DFT results

When rhombohedral Sn2Ni2NbSc (R3m, #160) is calculated with r²SCAN (remark: signs depend on the cell's orientation), the r33^el is -2.92 pm/V, the r22^el is -0.04 pm/V, the r13^el is 0.60 pm/V and the r51^el is 0.65 pm/V.
We ran r²SCAN on orthorhombic LaGe2 (Cmmm, #65) and found that its interband ε2 at 3 eV is 15 and its interband ε2 at 5 eV is 7.9.
When electrons in SnBS3 (P21/c) is calculated with HSE06 with spin–orbit coupling, the maximum PF/τ at room temperature is 8.6 ×10¹⁰ W/(m K² s), the maximum PF/τ at 600 K is 24 ×10¹⁰ W/(m K² s) and the maximum PF/τ at 900 K is 38 ×10¹⁰ W/(m K² s).
We ran r²SCAN+rVV10 on trigonal Mg2CaSbAs (P3m1, #156) (at 600 K) and found that its frequency at which the normalised accumulated lattice thermal conductivity reaches 50% is 53 1/cm and its frequency at which the normalised accumulated lattice thermal conductivity reaches 90% is 121 1/cm.
We ran r²SCAN+rVV10 on hexagonal BiNa2Rb4P (P-6m2, #187) and found that its E_above_hull is 30 meV per atom, its cohesive energy (E_coh) is 1.88 eV per atom, its density ρ is 3.46 g/cm^3 and its formation energy per atom including spin-orbit coupling is -0.416 eV per atom.
We ran r²SCAN on orthorhombic Al4NiY (Pmma, #51) and found that its yttrium 4d density of states at the Fermi energy per eV per yttrium atom is 0.99, its nickel 3d density of states at the Fermi energy per eV per nickel atom is 0.44 and its aluminum 3p density of states at the Fermi energy per eV per aluminum atom is 0.22.
We ran r²SCAN+rVV10 with HSE06 band edges on H in an interstitial position in orthorhombic Bi2ZnBa2 (Ibam, #72) (in the growth that favours it most) (remark: further charges may be stable) and found that its defect formation energy ΔHD,q (q = +1, EF = EV) is 1.34 eV and its defect formation energy ΔHD,q (q = -1, EF = EV) is 1.41 eV.
When a F-for-S substitution in trigonal Mo2Se3S (P3m1, #156) is calculated with r²SCAN+rVV10 with HSE06 band edges, the (+/0) donor level above the valence band is 0.52 eV and the (+/0) donor level below the conduction band is 0.70 eV.
We ran GGA-PBEsol on orthorhombic MoN (Pnma, #62) and found that its density of states within about 0.2 eV of the Fermi energy is 0.418 states/eV per atom.
When a Te self-interstitial in hexagonal ZnTe (P63mc, #186) is calculated with r²SCAN+rVV10 with HSE06 band edges, the zero-phonon energy for hole capture at a centre of charge -2 is 1.82 eV, the reorganization energy for hole capture by the q = -2 defect is 0.58 eV, the emission peak energy for radiative hole capture in charge state -2 is 1.24 eV and the 300 K emission peak width (FWHM) for capture of a VBM hole by the -2 charge state is 0.41 eV.
When orthorhombic Sn3ZnV12 (Pmmm, #47) is calculated with r²SCAN, the ωp is 0.95 eV, the √⟨v_F²⟩ is 1.06 ×10⁵ m/s, the ρ0λ product is 61.7 ×10⁻¹⁶ Ω m², the lowest plasma frequency ωp is 0.93 eV, the largest intraband plasma frequency is 1.00 eV and the ρ × λ (best axis) is 56.2 ×10⁻¹⁶ Ω m².
When orthorhombic Al6Rh5Mg (Immm, #71) is calculated with r²SCAN, the electron occupation of the 4d subshell per rhodium atom is 8.5, the occupied Rh 4d band centre relative to EF is -3.35 eV, the electron occupation of the 3p subshell per aluminum atom is 2.2 and the occupied Al 3p band centre relative to EF is -4.45 eV.
We ran GGA-PBEsol on tetragonal In3CuSb2Te2 (P-4m2, #115) and found that its formation enthalpy is -0.14 eV per atom.
When rhombohedral SnSrSe2 (R-3m, #166) is calculated with GGA-PBEsol (remark: doubtful), the ε(0) is 33.2.
When monoclinic IrMg5 (C2/m, #12) is calculated with r²SCAN, the ε1 at 633 nm is -10 and the imaginary relative permittivity (2nk) at 633 nm is 18.
We ran r²SCAN on orthorhombic GaCuSeS (I212121, #24) and found that its average on-site IFC (Cu) is 64 N/m, its average on-site IFC (Ga) is 161 N/m, its average on-site IFC (Se) is 155 N/m and its average on-site IFC (S) is 157 N/m.
We ran r²SCAN on Zr3O2 (Amm2) and found that its V/N is 15.1 Å3/atom.
When cubic AlZn4Mg (F-43m, #216) is calculated with r²SCAN, the DOS at the Fermi level is 0.33 per eV per atom.
When hexagonal Zn2Ni3La (P6/mmm, #191) is calculated with r²SCAN (remark: metallic, and in good metals electrons carry most of the heat), the Pugh ratio (K/G) is 2.13, the longitudinal sound velocity is 4.94 km/s, the transverse wave speed cT is 2.66 km/s, the mean sound velocity vm is 2.97 km/s, the Debye temperature θD is 356 K and the κL,min is 0.93 W/m-K.
When electrons as charge carriers in rhombohedral RhYBa3O6 (R-3c, #167) is calculated with r²SCAN with spin–orbit coupling, the maximum PF/τ at room temperature is 15 ×10¹⁰ W/(m K² s), the maximum PF/τ at 600 K is 18 ×10¹⁰ W/(m K² s) and the maximum PF/τ at 900 K is 17 ×10¹⁰ W/(m K² s).
We ran r²SCAN on the nickel 2p core state in D022 Ni3V (I4/mmm, #139) (reference: NiAl, in space group 221) and found that its BE relative to EF is 852.60 eV, its XPS chemical shift is -0.20 eV, its core-level shift in the initial-state approximation is 0.10 eV and its screening contribution to the core-level shift is -0.30 eV.
We ran r²SCAN shifted to the HSE06 gap on Li2LaPrO2Se2 (P4mm) and found that its static refractive index n(0) is 2.24, its ion-clamped dielectric constant is 5.03, its RI at 589 nm is 2.33, its birefringence in the long-wavelength limit is 0.074, its birefringence at 589 nm is 0.083 and its νd is 19.
We ran r²SCAN+rVV10 on C8H6Br2CuN2 (C2/m) and found that its ∂Eg/∂p is -22.1 meV/GPa, its theoretical ∂Eg/∂(ln V) is 0.38 eV, its theoretical hydrostatic deformation potential of the lowest direct gap (dE/d ln V) is 0.26 eV, its logarithmic derivative of the magnetic moment with respect to volume is 0.15 and its bulk modulus B is 17.1 GPa.
We ran r²SCAN+rVV10 shifted to the HSE06 gap on tetragonal Rb3GeCl7 (P4/mbm, #127) and found that its direct-transition absorption onset at α = 1 × 10⁴ cm⁻¹ is 3.61 eV, its theoretical absorption threshold measured from the band-gap energy is 0.12 eV, its direct-transition absorption onset at α = 10 × 10⁴ cm⁻¹ is 4.52 eV, its optical absorption coefficient for vertical transitions at a wavelength of 589 nm is 0.00 per μm and its maximum theoretical PV efficiency for a 0.5-micrometer-thick absorber (direct absorption only) is 0.8 %.
We ran r²SCAN on NZP-type BaZr4P6O24 and found that its highest longitudinal-optic (LO) polar mode frequency is 1236 1/cm.
When CdIn2Cl4 (Pbam) is calculated with r²SCAN+rVV10, the Pugh ratio (K/G) is 1.85, the longitudinal sound velocity is 2.81 km/s, the transverse wave speed cT is 1.58 km/s, the mean sound velocity vm is 1.76 km/s, the Debye temperature θD is 173 K and the κL,min is 0.36 W/m-K.
We ran r²SCAN with HSE06 band edges on Mg on Cu's site in HoCuS2 (Pnma) (in the growth that favours it most) and found that its formation energy ΔEf with the Fermi level at the center of the bandgap is 1.09 eV.
When cubic GaFe4Sc (F-43m, #216) is calculated with r²SCAN, the G is 59.8 GPa, the Young's modulus is 149 GPa, the Poisson ratio (ν) is 0.24, the density ρ is 6.78 g/cm^3, the bulk modulus B is 95.8 GPa and the universal anisotropic index is 0.63.
We ran r²SCAN+rVV10 on monoclinic HfBa3P3 (P21/c, #14) and found that its DOS at the Fermi level is 0.26 per eV per atom.
When monoclinic Sr2SiO4 is calculated with GW (G0W0 from r²SCAN), the theoretical min. direct gap is 7.53 eV, the QP weight at the VBM is 0.79, the quasiparticle weight at the conduction band minimum is 0.86, the theoretical electronic band gap Eg with SOC included is 7.50 eV and the theoretical lowest direct bandgap including spin-orbit interaction is 7.53 eV.
We ran r²SCAN with spin–orbit coupling on holes in Sr5OS4 (I4) and found that its maximum power factor per unit relaxation time (PF/τ) for Seebeck magnitudes ≥ 100 μV/K at room temperature is 11 ×10¹⁰ W/(m K² s).
When orthorhombic BiAgRb2 (Cmcm, #63) is calculated with PET-OMat-S (machine-learned potential), the formation enthalpy is -0.31 eV per atom.